First-principles data

We ran PBEsol on copper chromite (CuCr2O4) in No. 227 and found that its unit cell volume (56 atoms) is 561.7 Å³.
We ran MACE-MPA-0 (machine-learned potential) on MnVAlB2 in No. 12 and found that its conventional cell volume (Z = 4) is 192.2 Å³ and its volume per atom is 9.607 Å³.
We ran r2SCAN+U on Li2FeF4 in No. 111 and found that its volume of the unit cell is 87.71 Å³, its number of formula units Z is 1 and its volume per atom is 12.53 Å³.
We ran r2SCAN on boron subphosphide (B6P) in No. 166 and found that its unit cell volume (hexagonal axes) is 365.7 Å³, its number of formula units Z is 6 and its volume per atom is 8.707 Å³.
We ran SCAN on Cs4SiTe4 in No. 218 and found that its unit cell volume is 3518 Å³, its number of atoms in the cell is 72 and its volume per atom is 48.86 Å³.
We ran r2SCAN+U on Zr2TiO3 in P-62m and found that its unit-cell volume is 145.3 Å³ and its number of atoms in the cell is 12.
When lanthanum titanium trioxide (LaTiO3) in No. 156 is calculated with PBE, the unit cell volume is 67.74 Å³, the number of formula units Z is 1 and the volume per atom is 13.55 Å³.
When Pd3CuAu2 in No. 65 is calculated with r2SCAN, the volume of the conventional unit cell (Z = 4) is 365.8 Å³ and the volume per atom is 15.24 Å³.
When AgBi3Te3S2 in No. 160 is calculated with PBE, the cell volume (hexagonal axes, Z = 3) is 846.5 Å³.
When rhombohedral germanium telluride is calculated with PBE, the unit cell volume (hexagonal axes, Z = 3) is 169.0 Å³.
We ran MACE-MPA-0 (machine-learned potential) on Na2PtO3 in No. 12 and found that its volume of the conventional unit cell (24 atoms) is 283.7 Å³.
We ran r2SCAN on InGe in No. 11 and found that its cell volume V is 2018 Å³ and its number of atoms in the cell is 80.
We ran PBEsol on Cd3Hg2Se5 in No. 44 and found that its cell volume is 571.0 Å³ and its number of atoms in the cell is 20.
We ran PBEsol on Ni2CoIn3 in No. 65 and found that its unit cell volume is 200.3 Å³ and its number of atoms in the cell is 12.
We ran r2SCAN+rVV10 on AgAsSe3 in P21 and found that its unit-cell volume is 251.7 Å³ and its number of formula units Z is 2.
When divanadium carbide (V2C) in No. 140 is calculated with PET-OMAD-S (machine-learned potential), the volume of the conventional unit cell is 115.5 Å³ and the number of formula units Z is 4.